- Fe4Ti2O9 (P-3): DFT (r2SCAN) (remark: the magnetic order is undecided) total magnetic moment per formula unit 8.00 Bohr magnetons
- Tl4Ca8MnTa10NbO39 (P1): r²SCAN+U (remark: the magnetic order is undecided) total magnetic moment per formula unit 4.00 Bohr magnetons
- Ba2Ta2O7 (Cmcm): DFT (r2SCAN) total magnetic moment per formula unit 0.00 Bohr magnetons
- Mg2Ir5BeB2 (P4/mbm): DFT (r2SCAN) total magnetic moment per formula unit 0.00 Bohr magnetons
- Fe3O2(O2)3 (R-3m): r²SCAN+U total magnetic moment per formula unit 0.00 Bohr magnetons
- BI3 (P63/m): rev-vdW-DF2 total magnetic moment per formula unit 0.00 Bohr magnetons
- ScCdSbTe (P4/mmm): r²SCAN+rVV10 total magnetic moment per formula unit 0.00 Bohr magnetons
- CoNi9 (P21): DFT (r2SCAN) total magnetic moment per formula unit 8.44 Bohr magnetons
- NaCuSnTe2 (P4/nmm): r²SCAN+rVV10 total magnetic moment per formula unit 0.00 Bohr magnetons
- erbium aluminate (R-3c): LDA (VWN) (remark: another spin order may be lower) total magnetic moment per formula unit 3.0 Bohr magnetons
- Ti2CrB2 (P4/mbm): DFT (r2SCAN) total magnetic moment per formula unit 0.00 Bohr magnetons
- ZrNbTc2 (Fm-3m): DFT (r2SCAN) total magnetic moment per formula unit 0.00 Bohr magnetons
- BaRhCoSb2 (I-4m2): DFT (LDA) (remark: another spin order may be lower) total magnetic moment per formula unit 1.35 Bohr magnetons
- OsBeSi (Pnma): DFT (r2SCAN) total magnetic moment per formula unit 0.00 Bohr magnetons
- manganese sulfide (R-3m): RPBE total magnetic moment per formula unit 0.00 Bohr magnetons
- CsW2Cl7 (P42/mmc): r²SCAN+U total magnetic moment per formula unit 0.00 Bohr magnetons
- Rb2FeF5 (P4/mmm): mBEEF total magnetic moment per formula unit 0.00 Bohr magnetons
- Sr2CuNiO4 (Amm2): r²SCAN+U total magnetic moment per formula unit 0.00 Bohr magnetons
- ZnTa2O6 (Imm2): hybrid DFT (HSE06) total magnetic moment per formula unit 0.00 Bohr magnetons
- Cd3(BO3)(PO4) (Pna2_1): DFT (r2SCAN) total magnetic moment per formula unit 0.00 Bohr magnetons
- SrCaRu2O6 (P4/mmm): PBEsol+U (remark: another spin order may be lower) total magnetic moment per formula unit 3.79 Bohr magnetons
- Li8VO6 (R-3): PW91 total magnetic moment per formula unit 1.00 Bohr magnetons
- Mg5MnPt6 (Immm): DFT (r2SCAN) (remark: other calculations of this phase find no net moment) total magnetic moment per formula unit 4.59 Bohr magnetons
- Ba4Bi3O10 (I4/mmm): DFT (r2SCAN) total magnetic moment per formula unit 0.00 Bohr magnetons